Computed values

Compound, Space group, Method, Result
Mo2VSi3, Amm2, GGA-PBEsol, volume of the conventional unit cell (12 atoms) 162.7 Å³
wurtzite-stannite MgCu2SiSe4, -, MACE-MPA-0 (machine-learned potential), conventional cell volume (Z = 2) 361.5 Å³; volume per atom 22.59 Å³